Simulation summary

Q: What does DFT (r2SCAN) give for As on Se's site in LiPb3SiSe4I3 (space group P63)?
A: The RT width of the acceptor PL band is 0.36 eV.